compound  symmetry  theory  remark  mixing energy relative to V₅S₈ and Ta₅S₈ in the C2/m structure [meV per atom]
Ta3V2S8  C2/m  PET-OMat-S (machine-learned potential)  doubtful: the cell and its end members may not have kept one structure  1.543